First-principles data

At the an independent-particle absorption spectrum with spin-orbit coupling (r2SCAN, with G0W0's shift) level, YAgTe2 [P-421m] (gap: G0W0, wavelength: 589, thickness: 500) shows a calculated energy of the absorption threshold above the fundamental gap, including spin–orbit interaction of 0.21 eV, a refractive index n at 589 nm (with SOC) of 3.48 and a birefringence at 589 nm with SOC of 0.110.